* Mo6TlB6 (space group P-4m2): DFT (r2SCAN) total spin moment per formula unit 0.00 μB
* Au₃C₂Ti₃ (space group P6₃/mmc): DFT (r2SCAN) magnetic moment per formula unit 0.00 μB
* TlIn3I2Br2 (space group P21/m): r2SCAN+rVV10 total magnetic moment 0.00 μB/formula unit
* CaCo₁₀Zr (space group P6/mmm): DFT (r2SCAN) (remark: another spin order may be lower) net moment m per formula unit 15.85 Bohr magnetons